First-principles data

FeVSbO6 (P42nm)
functional: r2SCAN+U
Pugh ratio (K/G): 1.98
longitudinal sound velocity: 8.20 km s⁻¹
transverse sound velocity: 4.50 km s⁻¹
average sound velocity: 5.02 km s⁻¹
TD: 680 K
minimum lattice thermal conductivity κ_min: 2.0 W m⁻¹ K⁻¹

Mg3WN4 (Pmn21)
functional: r2SCAN meta-GGA
Pugh ratio (K/G): 2.10
longitudinal sound velocity: 6.48 km s⁻¹
transverse sound velocity: 3.50 km s⁻¹
average sound velocity: 3.91 km s⁻¹
TD: 496 K
minimum lattice thermal conductivity κ_min: 1.4 W m⁻¹ K⁻¹

Bi4Ga4CdS (R3m)
functional: r2SCAN+rVV10
remark: metallic, and in good metals electrons carry most of the heat
Pugh ratio (K/G): 2.01
longitudinal sound velocity: 3.36 km s⁻¹
transverse sound velocity: 1.84 km s⁻¹
average sound velocity: 2.05 km s⁻¹
TD: 196 K
minimum lattice thermal conductivity κ_min: 0.40 W m⁻¹ K⁻¹

Sn8PdSr2 (P4/mmm)
functional: r2SCAN meta-GGA
remark: metallic, and in good metals electrons carry most of the heat
Pugh ratio (K/G): 2.18
longitudinal sound velocity: 3.47 km s⁻¹
transverse sound velocity: 1.85 km s⁻¹
average sound velocity: 2.07 km s⁻¹
TD: 206 K
minimum lattice thermal conductivity κ_min: 0.44 W m⁻¹ K⁻¹

La2Zn6Si3 (P-62m)
functional: r2SCAN meta-GGA
remark: metallic, and in good metals electrons carry most of the heat
Pugh ratio (K/G): 1.39
longitudinal sound velocity: 5.26 km s⁻¹
transverse sound velocity: 3.19 km s⁻¹
average sound velocity: 3.52 km s⁻¹
TD: 396 K
minimum lattice thermal conductivity κ_min: 0.92 W m⁻¹ K⁻¹

Ga3MnSr (Pm-3m)
functional: r2SCAN meta-GGA
remark: metallic, and in good metals electrons carry most of the heat
Pugh ratio (K/G): 1.54
longitudinal sound velocity: 4.42 km s⁻¹
transverse sound velocity: 2.61 km s⁻¹
average sound velocity: 2.89 km s⁻¹
TD: 311 K
minimum lattice thermal conductivity κ_min: 0.70 W m⁻¹ K⁻¹

ScCeS3 (Pnma)
functional: r2SCAN meta-GGA
Pugh ratio (K/G): 2.04
longitudinal sound velocity: 5.56 km s⁻¹
transverse sound velocity: 3.02 km s⁻¹
average sound velocity: 3.37 km s⁻¹
TD: 356 K
minimum lattice thermal conductivity κ_min: 0.81 W m⁻¹ K⁻¹

Rh4Y3La (R-3m)
functional: r2SCAN meta-GGA
remark: metallic, and in good metals electrons carry most of the heat
Pugh ratio (K/G): 5.41
longitudinal sound velocity: 4.06 km s⁻¹
transverse sound velocity: 1.56 km s⁻¹
average sound velocity: 1.77 km s⁻¹
TD: 192 K
minimum lattice thermal conductivity κ_min: 0.53 W m⁻¹ K⁻¹

Rb2YNpO6 (Fm-3m)
functional: r2SCAN meta-GGA
Pugh ratio (K/G): 1.75
longitudinal sound velocity: 5.67 km s⁻¹
transverse sound velocity: 3.23 km s⁻¹
average sound velocity: 3.59 km s⁻¹
TD: 425 K
minimum lattice thermal conductivity κ_min: 1.1 W m⁻¹ K⁻¹

Cu2Li7N3 (R-3m)
functional: r2SCAN meta-GGA
Pugh ratio (K/G): 1.60
longitudinal sound velocity: 6.82 km s⁻¹
transverse sound velocity: 3.98 km s⁻¹
average sound velocity: 4.42 km s⁻¹
TD: 597 K
minimum lattice thermal conductivity κ_min: 1.7 W m⁻¹ K⁻¹

LaCoNiSi2 (I-4m2)
functional: r2SCAN meta-GGA
remark: metallic, and in good metals electrons carry most of the heat
Pugh ratio (K/G): 1.49
longitudinal sound velocity: 6.00 km s⁻¹
transverse sound velocity: 3.57 km s⁻¹
average sound velocity: 3.95 km s⁻¹
TD: 464 K
minimum lattice thermal conductivity κ_min: 1.1 W m⁻¹ K⁻¹

Ga2AgCa8 (C2/m)
functional: r2SCAN meta-GGA
remark: metallic, and in good metals electrons carry most of the heat
Pugh ratio (K/G): 1.68
longitudinal sound velocity: 4.15 km s⁻¹
transverse sound velocity: 2.39 km s⁻¹
average sound velocity: 2.65 km s⁻¹
TD: 250 K
minimum lattice thermal conductivity κ_min: 0.50 W m⁻¹ K⁻¹